Simulation summary

| Formula | Symmetry | System | Functional | Result |
|---|---|---|---|---|
| B0.923In0.077P | F-43m | randomly mixed alloy | DFT-r2SCAN | enthalpy of mixing 135.6 meV atom⁻¹; mixing enthalpy interaction parameter 3.820 eV per shared site; crystal density 3.30 g cm⁻³; relative volume deviation from Vegard's law 0.2 % |
| Ta2V0.75Ni0.25O6 | P42/mnm | randomly mixed alloy | r2SCAN+U | enthalpy of mixing 0.4 meV atom⁻¹; mixing enthalpy interaction parameter 0.021 eV per shared site; crystal density 8.17 g cm⁻³; relative volume deviation from Vegard's law 0.0 % |
| AgCuZnSiS4 | Pc | randomly mixed alloy | DFT-r2SCAN | enthalpy of mixing 10.9 meV atom⁻¹; mixing enthalpy interaction parameter 0.174 eV per shared site; crystal density 4.22 g cm⁻³; relative volume deviation from Vegard's law -0.2 % |
| Ni1.5Fe0.5GeO4 | Fd-3m | randomly mixed alloy | r2SCAN+U | enthalpy of mixing 2.9 meV atom⁻¹; mixing enthalpy interaction parameter 0.054 eV per shared site; net spin magnetization 0.00 μB per atom; crystal density 5.89 g cm⁻³; relative volume deviation from Vegard's law 0.0 % |